Calculated properties

Pt₂TiSe₄Te₂ (#164) by PBEsol+DMFT -> Sommerfeld coefficient 11.448 mJ/(mol K²)
Mo₂Si (#162) by PBEsol+DMFT -> Sommerfeld coefficient 3.390 mJ/(mol K²)
Hf2CrMn3 (R-3m), +1.2% biaxial strain in the (10-10) plane by PBEsol+DMFT -> Sommerfeld coefficient 37.146 mJ/(mol K²)
Heusler InNi₂Mg, (110) surface plane, 4.3 Å film by PBEsol+DMFT -> Sommerfeld coefficient 7.680 mJ/(mol K²)
WVTaSi₆ (#42), (010) surface plane, 4.0 Å film by PBEsol+DMFT -> Sommerfeld coefficient 28.431 mJ/(mol K²)
AlZnCoBa (#160) by PBEsol+DMFT -> Sommerfeld coefficient 9.516 mJ/(mol K²)
VTa₃Hf₂C₆ (#156) by PBEsol+DMFT -> Sommerfeld coefficient 8.33 mJ/(mol K²)
VTe₂ (vanadium ditelluride) (#186) by PBEsol+DMFT -> Sommerfeld coefficient 15.537 mJ/(mol K²)
Nb₂Si₃C₅ (#156) by PBEsol+DMFT -> Sommerfeld coefficient 11.97 mJ/(mol K²)
Mn₄Fe (#87), at 4 GPa by PBEsol+DMFT -> Sommerfeld coefficient 34.050 mJ/(mol K²)
Ni₂Co₂Fe₃Mn (#38), at 15 GPa by PBEsol+DMFT -> Sommerfeld coefficient 101.52 mJ/(mol K²)
BiNiIn₂AgSb (#5) by PBEsol+DMFT -> Sommerfeld coefficient 7.686 mJ/(mol K²)
paramontroseite vanadium dioxide (VO2) (#62), -2% biaxial strain in the (001) plane by PBEsol+DMFT -> Sommerfeld coefficient 27.324 mJ/(mol K²)
A15 Cr₃Ge by PBEsol+DMFT -> Sommerfeld coefficient 9.132 mJ/(mol K²)
InFeY (#12) by PBEsol+DMFT -> Sommerfeld coefficient 15.282 mJ/(mol K²)
B20 manganese monosilicide (MnSi) (#198) by PBEsol+DMFT -> Sommerfeld coefficient 13.106 mJ/(mol K²); vs experimental value: Sommerfeld coefficient 36 mJ/(mol K²)
Hf2ZrFe6Al3 (Immm) by PBEsol+DMFT -> Sommerfeld coefficient 78.50 mJ/(mol K²)
TiYN₂ (#166), on the lattice of YHfN2 by PBEsol+DMFT -> Sommerfeld coefficient 4.196 mJ/(mol K²)
MoHfSe₂Te₂ (#187) by PBEsol+DMFT -> Sommerfeld coefficient 6.708 mJ/(mol K²)
Cu₃Ir₂Ni (#47) by PBEsol+DMFT -> Sommerfeld coefficient 13.704 mJ/(mol K²)
TiCo2Sn (Fm-3m), on the lattice of HfCo2Sn by PBEsol+DMFT -> Sommerfeld coefficient 34.576 mJ/(mol K²)
NiGe (Pmmn) by PBEsol+DMFT -> Sommerfeld coefficient 1.602 mJ/(mol K²)
CoIrNb (#63) by PBEsol+DMFT -> Sommerfeld coefficient 6.648 mJ/(mol K²)
LaCuO3 (R-3c) by PBEsol+DMFT -> Sommerfeld coefficient 3.705 mJ/(mol K²)